Computed values

DFT-r2SCAN predicts that zinc-blende ZnSe has a rms displacement along one axis at 298 K (Zn) of 0.111 Å and a rms displacement along one axis at 298 K (Se) of 0.095 Å.
DFT-r2SCAN predicts that δ′-SrSiO₃ has a rms displacement along one axis at 298 K (Sr) of 0.086 Å, a rms displacement along one axis at 298 K (Si) of 0.071 Å and a rms displacement along one axis at 298 K (O) of 0.096 Å.
DFT-r2SCAN gives ScYCF₂ (space group P3m1) a rms displacement along one axis at 298 K (Y) of 0.066 Å, a rms displacement along one axis at 298 K (Sc) of 0.075 Å, a rms displacement along one axis at 298 K (C) of 0.075 Å and a rms displacement along one axis at 298 K (F) of 0.092 Å.
r2SCAN+rVV10 predicts that V₂Se₉ (space group C2/c) has a rms displacement along one axis at 298 K (V) of 0.114 Å and a rms displacement along one axis at 298 K (Se) of 0.138 Å.
DFT-r2SCAN gives defect chalcopyrite Ga₂ZnS₄ a rms displacement along one axis at 298 K (Zn) of 0.103 Å, a rms displacement along one axis at 298 K (Ga) of 0.092 Å and a rms displacement along one axis at 298 K (S) of 0.093 Å.
DFT-r2SCAN gives Ru₂EuSi₂ (space group I4/mmm) a rms displacement along one axis at 298 K (Eu) of 0.078 Å, a rms displacement along one axis at 298 K (Ru) of 0.061 Å and a rms displacement along one axis at 298 K (Si) of 0.070 Å.
r2SCAN+U gives MnZnMg₁₄O₁₆ (space group Pmmm) a rms displacement along one axis at 298 K (Mg) of 0.064 Å, a rms displacement along one axis at 298 K (Zn) of 0.066 Å, a rms displacement along one axis at 298 K (Mn) of 0.062 Å and a rms displacement along one axis at 298 K (O) of 0.064 Å.
DFT-r2SCAN gives Al₁₀MgO₁₆ (space group R3m) a rms displacement along one axis at 298 K (Mg) of 0.064 Å, a rms displacement along one axis at 298 K (Al) of 0.057 Å and a rms displacement along one axis at 298 K (O) of 0.062 Å.
DFT-r2SCAN predicts that D022 Pd₃Nb (space group I4/mmm) has a rms displacement along one axis at 298 K (Nb) of 0.065 Å and a rms displacement along one axis at 298 K (Pd) of 0.066 Å.
DFT-r2SCAN predicts that NiSrSi₃ (space group I4mm) has a rms displacement along one axis at 298 K (Sr) of 0.077 Å, a rms displacement along one axis at 298 K (Ni) of 0.071 Å and a rms displacement along one axis at 298 K (Si) of 0.083 Å.
DFT-r2SCAN gives BiAgOTe (space group P4/nmm) a rms displacement along one axis at 298 K (Ag) of 0.131 Å, a rms displacement along one axis at 298 K (Bi) of 0.138 Å, a rms displacement along one axis at 298 K (O) of 0.098 Å and a rms displacement along one axis at 298 K (Te) of 0.105 Å.
r2SCAN+rVV10 predicts that β-FeSe (space group P4/nmm) has a rms displacement along one axis at 298 K (Fe) of 0.112 Å and a rms displacement along one axis at 298 K (Se) of 0.112 Å.